Simulation summary

At the r2SCAN level, CrCoIrAl [F-43m, no. 216] shows a Cr 3d projected DOS at the Fermi level (states/eV per Cr atom) of 0.72, a Co 3d projected DOS at the Fermi level (states/eV per Co atom) of 0.12, an Ir 5d projected DOS at the Fermi level (states/eV per Ir atom) of 0.33 and an Al 3p projected DOS at the Fermi level (states/eV per Al atom) of 0.093.